First-principles data

r²SCAN gives Cs2K(CO3)2 in C2/m a magnetic moment of 0.09 μB per atom.
r2SCAN+rVV10 gives KAl(CN2)2 in Pnma a magnetic moment of 0.00 μB per atom.
optB88-vdW gives TiSnGe2Se6 in R3 a magnetic moment of 0.00 μB per atom.
r2SCAN+rVV10 gives FrLuMnSe3 in Cmcm a magnetic moment of 0.00 μB per atom.
r²SCAN gives Mn3Ir in P63/mmc a magnetic moment of 1.00 μB per atom.
r²SCAN gives orthorhombic perovskite terbium orthoferrite (remark: in its own antiferromagnetic order; 4f moments left out) a magnetic moment of 0.00 μB per atom.
r2SCAN+U gives Mn8O13F3 in Pm a magnetic moment of 0.00 μB per atom.
r²SCAN gives RhVO4 (rhodium vanadate) in I41md a magnetic moment of 0.00 μB per atom.